Computed values

Compound & Space group & Theory & Result \\
\hline
CrB-type CaSi & - & MACE-MPA-0 (machine-learned potential) & cell volume V (8 atoms) 188.8 Å³; volume per atom 23.60 Å³ \\
YbNi4Cd & F-43m & r²SCAN & cell volume V 335.5 Å³; number of formula units Z 4; volume per atom 13.98 Å³ \\
Mo & - & GGA-PBE & cell volume V (2 atoms) 31.59 Å³ \\
TaPd2Se4 & Pmc21 & r²SCAN+rVV10 & cell volume V (28 atoms) 621.3 Å³; volume per atom 22.19 Å³ \\
CsCdBiCl6 & P312 & GGA-PBEsol & cell volume V 317.7 Å³; number of atoms in the cell 9 \\
GaIn$_{3}$N$_{4}$ & P$\bar{4}$3m & GFN1-xTB (tight binding) & cell volume V 128.5 Å³; number of formula units Z 1 \\
Te & Cmmm & PBE+D3(BJ) & cell volume V 63.51 Å³; number of atoms in the cell 2 \\
HfZrAg & P4/mmm & PET-MAD-S 1.6 (machine-learned potential) & cell volume V (6 atoms) 125.5 Å³; volume per atom 20.92 Å³ \\
β-cristobalite O$_{2}$Si & Fd$\bar{3}$m & rigid-ion Morse (force field) & cell volume V 408.2 Å³; number of formula units Z 8; volume per atom 17.01 Å³ \\
(C2H3N)2(Br2) & C2/m & r²SCAN+rVV10 & cell volume V (Z = 2) 373.5 Å³ \\
inverse spinel In$_{2}$MgS$_{4}$ & Imma & vdW-DF3-opt2 & cell volume V 624.1 Å³; number of formula units Z 4 \\
Ba$_{2}$S$_{6}$TiV & P$\bar{3}$m1 & GGA-PBE & cell volume V (10 atoms) 225.8 Å³; volume per atom 22.58 Å³ \\